{"compound": "SrCd₂Sb₂", "space_group": "P3̄m1", "method": "PBE+D3(BJ)", "volume of the unit cell (5 atoms) [Å³]": 150.6}
{"compound": "Ca₂PtSi₂", "space_group": "Immm", "method": "DFT (r2SCAN)", "cell volume [Å³]": 201.9, "number of atoms in the cell": 10, "volume per atom [Å³]": 20.19}
{"compound": "Mg₂Ga", "space_group": "P6̄2c", "method": "DFT (PBEsol)", "unit cell volume [Å³]": 354.1, "number of formula units Z": 6}
{"compound": "Zr₅Ge₄", "space_group": "Pnma", "method": "DFT (r2SCAN)", "volume of the conventional unit cell (Z = 4) [Å³]": 697.0}
{"compound": "ScMgPtTl", "space_group": "F4̄3m", "method": "DFT (r2SCAN)", "volume of the unit cell [Å³]": 298.4, "number of formula units Z": 4}
{"compound": "TlSbSe₂", "space_group": "P1̄", "method": "r²SCAN+rVV10", "unit cell volume (16 atoms) [Å³]": 464.5}
{"compound": "TiTaAg₂", "space_group": "P2/m", "method": "EAM (force field)", "conventional cell volume (4 atoms) [Å³]": 70.71, "volume per atom [Å³]": 17.68}
{"compound": "Co₂HfGa₂", "space_group": "I4/mmm", "method": "DFT (PBEsol)", "unit cell volume [Å³]": 141.5, "number of formula units Z": 2, "volume per atom [Å³]": 14.15}
{"compound": "YAuO₂", "space_group": "P6₃/mmc", "method": "DFT (r2SCAN)", "cell volume [Å³]": 132.0, "number of formula units Z": 2, "volume per atom [Å³]": 16.50}
{"compound": "ordered K₀.₅Na₁.₅O", "space_group": "Pn3̄m", "method": "DFT (PBE)", "unit cell volume (12 atoms) [Å³]": 202.9}
{"compound": "D03 Fe₃Si", "method": "DFT (r2SCAN)", "volume of the conventional unit cell [Å³]": 177.5, "number of atoms in the cell": 16, "volume per atom [Å³]": 11.09}
{"compound": "ZrV₅Au₂", "space_group": "P4̄m2", "method": "r²SCAN+D3(BJ)", "conventional cell volume [Å³]": 120.5, "number of formula units Z": 1}
{"compound": "BiFeO₃", "space_group": "Cc", "method": "r²SCAN+U", "cell volume V (40 atoms) [Å³]": 543.2, "volume per atom [Å³]": 13.58}
{"compound": "Rb3Zn2MnF9", "space_group": "P-3m1", "method": "r²SCAN+U", "cell volume V [Å³]": 214.5, "number of formula units Z": 1, "volume per atom [Å³]": 14.30}
{"compound": "AuCrO₂", "space_group": "R3̄m", "method": "r²SCAN+U", "volume of the conventional unit cell (hexagonal axes, 12 atoms) [Å³]": 144.7}
{"compound": "ScHf₂Rh₃", "space_group": "P4/mmm", "method": "HISS", "cell volume V (Z = 1) [Å³]": 101.9, "volume per atom [Å³]": 16.98}
{"compound": "Ba₂BiRhO₅", "space_group": "Cmcm", "method": "HSEsol", "cell volume V [Å³]": 546.5, "number of formula units Z": 4, "volume per atom [Å³]": 15.18}
{"compound": "TaW₆Ge", "space_group": "I4/mcm", "method": "DFT (r2SCAN)", "cell volume V (32 atoms) [Å³]": 516.5, "volume per atom [Å³]": 16.14}
{"compound": "Ag₃AuI₄", "space_group": "Pm3̄m", "method": "r²SCAN+rVV10", "cell volume (8 atoms) [Å³]": 220.2, "volume per atom [Å³]": 27.52}
{"compound": "Ba8IrAu2", "space_group": "C2/m", "method": "DFT (r2SCAN)", "unit cell volume (22 atoms) [Å³]": 1102}
{"compound": "La₇SbP₅", "space_group": "Cmcm", "method": "r²SCAN+rVV10", "cell volume (52 atoms) [Å³]": 1537}
{"compound": "Na6ZnSe4", "space_group": "P63mc", "method": "r²SCAN+rVV10", "cell volume V (Z = 2) [Å³]": 524.7}
{"compound": "BaSrGe", "space_group": "F4̄3m", "method": "DFT (PBEsol)", "volume of the conventional unit cell (Z = 4) [Å³]": 467.0}
{"compound": "Ni₃Th₉O₁₆", "space_group": "P3̄m1", "method": "DFT (r2SCAN)", "unit cell volume [Å³]": 417.5, "number of atoms in the cell": 28, "volume per atom [Å³]": 14.91}
{"compound": "TiInAl₂N₄", "space_group": "Pm", "method": "DFT (r2SCAN)", "cell volume V (8 atoms) [Å³]": 97.67, "volume per atom [Å³]": 12.21}
{"compound": "MgY₂HfO₆", "space_group": "P2₁/c", "method": "DFT (PBEsol)", "cell volume V [Å³]": 239.5, "number of atoms in the cell": 20}
{"compound": "K₃YPu₂Se₆", "space_group": "C2/m", "method": "r²SCAN+rVV10", "cell volume [Å³]": 709.0, "number of atoms in the cell": 24}
{"compound": "SiO2", "space_group": "C2", "method": "DFT (PBEsol)", "unit cell volume [Å³]": 417.1, "number of atoms in the cell": 24}
{"compound": "SnSi₃", "space_group": "P4̄m2", "method": "LAK", "unit cell volume [Å³]": 96.19, "number of formula units Z": 1}
{"compound": "ZrWSe₄", "space_group": "Pmmn", "method": "r²SCAN+rVV10", "unit-cell volume (12 atoms) [Å³]": 274.1}
{"compound": "MgCdIn", "space_group": "F4̄3m", "method": "DFT (r2SCAN)", "unit cell volume [Å³]": 299.6, "number of formula units Z": 4, "volume per atom [Å³]": 24.96}
{"compound": "Zr10MnBi5", "space_group": "I422", "method": "DFT (r2SCAN)", "cell volume (Z = 2) [Å³]": 733.4}